Formula & Space group & Case & Theory & Averaged surface energy E$_{surf}$ [J/m2] & Directionally averaged mean tensile surface stress f [N/m] \\
\hline
CdZn$_{4}$Se$_{5}$(001) surface & I$\bar{4}$m2 & outermost layer half a layer of Zn, subsurface Se, Zn, Se, Zn, Se and Cd and, on the other side, outermost layer half a layer of Zn, subsurface Se, Zn, Se and Cd & r²SCAN & 0.58 & -0.2 \\
BaPtP(111) surface & P2$_{1}$3 & outermost layer P, subsurface 3 Pt and, on the other side, outermost layer Ba, subsurface Pt & r²SCAN & 0.82 & 0.5 \\